Computed values

HfAlNbN3 (P-3m1), P-3m1 chemical order, 33% hetero-pairs
functional: r2SCAN
computed band gap: 0.00 eV

FeAgO$_4$ (I$\bar{4}$), -0.8% biaxial strain in the (100) plane
functional: PBEsol+DMFT
computed band gap: 0.00 eV